We ran DFT (r2SCAN) on ZnZr<sub>2</sub>Si<sub>2</sub> (Pmmn) and found that its net moment per formula unit is 0.00 μB.

We ran DFT-PBEsol on Ga<sub>3</sub>CoTi<sub>2</sub> (P4/mmm) and found that its net moment per formula unit is 0.45 μB.

We ran HSE06+D3(BJ) on V<sub>2</sub>TiSe<sub>6</sub> (C2/m) (remark: doubtful: the cells may be in different spin or electronic states, so their differences needn't come from the stated change) and found that its net moment per formula unit is 2.38 μB.

We ran DFT-PBEsol on PdCu<sub>2</sub>Co<sub>9</sub> (Immm) (remark: another spin order may be lower) and found that its net moment per formula unit is 15.40 μB.

We ran r²SCAN+rVV10 on HgIn2TaSe2 (P-6m2) and found that its net moment per formula unit is 0.00 μB.

When ZnPbO<sub>2</sub> (Pnnm) is calculated with DFT (r2SCAN), the net moment per formula unit is 0.00 μB.

We ran r²SCAN+rVV10 on AlLi<sub>2</sub>NaF<sub>6</sub> (I4<sub>1</sub>/acd) and found that its net moment per formula unit is 0.00 μB.

When MgNi<sub>7</sub> (Fm-3m) is calculated with TM, the net moment per formula unit is 3.30 μB.

When Li2CrF6 (P42/mnm) is calculated with r²SCAN+U (remark: the magnetic order is undecided), the net moment per formula unit is 2.00 μB.

We ran DFT (r2SCAN) on Al<sub>3</sub>IrTa<sub>2</sub> (P6<sub>3</sub>/mmc) and found that its net moment per formula unit is 0.00 μB.

We ran PBEsol+SOC on Mn<sub>4</sub>TiSc (P4/mmm) (remark: another spin order may be lower) and found that its net moment per formula unit is 1.51 μB.

When Al<sub>3</sub>CoIr<sub>2</sub> (P4/mmm) is calculated with MS0, the net moment per formula unit is 0.49 μB.

We ran DFT (r2SCAN) on Zn<sub>2</sub>SrLi<sub>2</sub>Si<sub>2</sub> (R-3m) and found that its net moment per formula unit is 0.00 μB.

We ran DFT (LDA) on Pd<sub>2</sub>Ni<sub>9</sub>Fe (P4/mmm) (remark: another spin order may be lower) and found that its net moment per formula unit is 9.19 μB.

We ran hybrid DFT (HSE06) on Mn<sub>5</sub>Se<sub>2</sub>S<sub>3</sub> (R3m) and found that its net moment per formula unit is 0.00 μB.

When barium polonide (Fm-3m) is calculated with DFT-PBEsol, the net moment per formula unit is 0.00 μB.

We ran DFT (r2SCAN) on LiPdAu2Sn4 (P63mc) and found that its net moment per formula unit is 0.00 μB.

When SnP (I4mm) is calculated with DFT (r2SCAN), the net moment per formula unit is 0.00 μB.

When Al<sub>3</sub>Ni<sub>3</sub>CoSi (P1) is calculated with DFT (r2SCAN), the net moment per formula unit is 0.00 μB.

We ran r²SCAN+U on CoGaNbO6 (P-1, no. 2) (remark: the magnetic order is undecided) and found that its net moment per formula unit is 1.00 μB.

When Al<sub>3</sub>IrNb<sub>2</sub> (P6<sub>3</sub>/mmc) is calculated with DFT (r2SCAN), the net moment per formula unit is 0.00 μB.

We ran PBE+U on VLa<sub>3</sub>O<sub>6</sub> (Cmc2<sub>1</sub>) and found that its net moment per formula unit is 2.0 μB.

We ran r²SCAN+rVV10 on molybdenum(V) sulfide (C2/c) and found that its net moment per formula unit is 0.00 μB.

When Ag<sub>3</sub>Sc<sub>4</sub> (I4/mmm) is calculated with DFT (r2SCAN), the net moment per formula unit is 2.90 μB.